{"formula": "BiBa₂", "sg": "P4/nmm", "xc": "r²SCAN+rVV10", "average partial charge on barium by Bader partitioning [e]": 1.02, "average partial charge on bismuth by Bader partitioning [e]": -1.87}
{"formula": "Cu2ZnAlS4", "sg": "I-42m", "xc": "r²SCAN", "centroid of the occupied S 3p PDOS (EF = 0) [eV]": -3.55}
{"formula": "TaV2Rh", "sg": "Ama2", "xc": "r²SCAN", "stiffness coefficient c44 [GPa]": 157, "stiffness coefficient c55 [GPa]": 89.3, "stiffness coefficient c66 [GPa]": 90.9}
{"formula": "Na4CoO4", "sg": "P-1", "experiment": "density = 2.87 g/cm³ (triclinic, directly measured, not X-ray density)", "xc": "r²SCAN+U", "shear modulus G [GPa]": 27.9, "elastic modulus (E) [GPa]": 72.0, "ν": 0.29, "ρ [g/cc]": 2.94, "incompressibility K [GPa]": 56.8, "universal elastic anisotropy (AU)": 0.47}